DFT results

| Formula | Theory | Remark | Theoretical insulator gap [eV] |
|---|---|---|---|
| a-Sr0.8Zr0.2O0.87N0.22/Si3Ge interface | dielectric-dependent PBE0 | a learned potential made the glass; this method failed its lab check | 2.909 |
| a-B0.6Mg0.4O1.3/4H-SiC interface | dielectric-dependent PBE0 | a learned potential made the glass | 8.371 |
| amorphous Ba0.7Nb0.3O1.45 on GaN | dielectric-dependent PBE0 | a learned potential made the glass | 5.076 |
| a-Ca2Sc2O5/GaN interface | dielectric-dependent PBE0 | a learned potential made the glass | 5.65 |